Simulation summary

HSE06 + spin-orbit coupling predicts that conduction electrons in HgLiPO4 in P-42_1m has a max. power factor/τ (T = 300 K) of 2.9 ×10¹⁰ W/(m K² s), a max. power factor/τ (T = 600 K) of 8.0 ×10¹⁰ W/(m K² s) and a max. power factor/τ (T = 900 K) of 14 ×10¹⁰ W/(m K² s).